Simulation summary

Crystal  Method  Energy of the cheapest swap of two unlike atoms [eV]
CuPt-ordered In0.5Ga0.5P  r²SCAN+rVV10  -0.30